First-principles data

Crystal	Symmetry	System	Theory	Remark	Result
orthorhombic YBi3O4Se2	Amm2, no. 38	-	r2SCAN	-	volume 18 Å³/atom
orthorhombic GaGeF5	Immm, no. 71	-	r2SCAN	-	electron density of states mass 1.4 m_e; effective density of conduction states at 300 K 4.1e+19 per cm³; distance to the next conduction band 1.86 eV; hole mass 1.8 m_e; hole density of states mass 3.7 m_e; effective density of valence states at 300 K 1.8e+20 per cm³
KTl3Cl4	Cmmm	-	r²SCAN+rVV10	-	electron effective mass 0.41 m_e
La4AsP2O	Cmcm	-	r²SCAN+rVV10	-	unscreened plasma energy of free electrons 2.11 eV; least unscreened plasma energy over polarisations 0.91 eV; lowest plasmon 12.52 eV; sunlight absorbed by an opaque piece 69 %; daylight through a 10 nm film 48 %; width of hyperbolic range 0.03 eV
tetragonal Mg3Zn2Te5	I-4m2, no. 119	on the lattice of Cd3Zn2Te5	HSE06	-	lowest optical phonon at the zone centre (negative if imaginary) 36.19 cm⁻¹
orthorhombic TaFeIrNi	Pmmm, no. 47	-	PBEsol+DMFT	-	largest lasting moment of a d shell in the paramagnet 0.959 μB; largest instantaneous moment of a d shell 1.951 μB; mass enhancement of the quasiparticles 2.016
K2Co(SO4)2·6H2O Tutton's salt	-	-	r²SCAN+U	-	other spins edge below the valence band top 0.30 eV; other spins edge above the conduction band bottom 0.96 eV
Mn4AlGeC2	P-6m2	-	r2SCAN	-	nearest neighbours (Mn–C) 1.97 Å; nearest neighbours (Mn–Ge) 2.58 Å; nearest neighbours (Mn–Al) 2.68 Å
tetragonal Mo4MnSi3	I4/mcm, no. 140	-	r2SCAN	-	largest spin moment within a sphere 2.72 μB
rhombohedral CdZnSeS	R3m, no. 160	-	HSE06+SOC	-	undoped conductivity over relaxation time (900 K) 0.00039 ×10¹⁸ per Ω m s
tetragonal NaLa(CN2)2	I422, no. 97	-	r²SCAN+U, at the ground state's structure	-	estimated depth of Ce³⁺'s 5d level below the conduction band 0.39 eV
melt-quenched amorphous Ti0.71Nb0.29O2.15	-	-	r²SCAN+rVV10	a learned potential made the glass; this method failed its lab check; its conductivities tend to be low	Allen-Feldman thermal conductivity at 300 K 1.04 W/(m K); thermal diffusivity at 300 K 0.419 mm²/s